Computed values

Crystal; Symmetry; Functional; Remark; Result
Ni3PdSb3; #194; r²SCAN+rVV10; -; "unit cell volume 233.8 Å³; number of formula units Z 2"
TiCo2Pt; #65; r²SCAN; doubtful; "cell volume (8 atoms) 103.2 Å³; volume per atom 12.91 Å³"
In4ScAlN6; #156; LDA; -; cell volume (Z = 1) 170.2 Å³
Au2GeSe3; Cc; HISS; -; "cell volume (24 atoms) 621.2 Å³; volume per atom 25.88 Å³"
CdNi3O6; R3; PBE; -; unit cell volume (hexagonal axes, 30 atoms) 305.1 Å³
TaNb2N3; P4/mmm; optB86b-vdW; -; "cell volume 77.09 Å³; number of formula units Z 1"
Fe3PdPt3Ni2; #8; PBEsol; -; "unit-cell volume 232.4 Å³; number of formula units Z 2"
PdNiSi; P4/nmm; r²SCAN+rVV10; -; "cell volume V 74.74 Å³; number of formula units Z 2"
fluorite-type PtGa2; Fm-3m; PBE; -; conventional cell volume (Z = 4) 217.2 Å³
Ti6RuTeSe; P-62m; r²SCAN+SOC; -; "unit cell volume 305.0 Å³; number of atoms in the cell 18; volume per atom 16.95 Å³"
MgBeTe2; #122; r²SCAN; -; "unit cell volume 444.2 Å³; number of atoms in the cell 16"
CaSnS2; #123; r²SCAN; -; "unit cell volume 95.61 Å³; number of atoms in the cell 4"
Ba2ScTiO6; #225; PBEsol; -; volume of the unit cell (Z = 4) 535.6 Å³
CrSe; P4/nmm; PBEsol; -; "unit-cell volume 73.96 Å³; number of atoms in the cell 4"
La2Rh4In3; #64; r²SCAN; -; "unit cell volume 742.0 Å³; number of formula units Z 4; volume per atom 20.61 Å³"
Ba3Au2Al3; #63; r²SCAN; -; "cell volume V 949.4 Å³; number of formula units Z 4"